Simulation summary

| formula | symmetry | system | theory | remark | result |
|---|---|---|---|---|---|
| AgCuSn2S4 | Fmm2, No. 42 | - | r²SCAN | - | shortest Cu–S distance 2.31 Å; shortest Sn–S distance 2.54 Å; shortest Ag–S distance 2.55 Å |
| amorphous Nb58Si42 oxide | - | - | r²SCAN | a learned potential made the glass | εs 11.892 |
| RhNiTi2Al4 | Imm2, No. 44 | - | HSE06 | - | calculated energy gap 0.00 eV |
| ScHfMnCo3 | R3m, No. 160 | double counting: fixed, bands: pbesol, kelvin: 600 | PBEsol+DMFT at 600 K with a fixed double counting, paramagnetic | - | paramagnetic DMFT band gap 0.0 eV; long-time μ_loc (DMFT) 2.05 μ_B; DMFT instantaneous local magnetic moment 2.72 μ_B |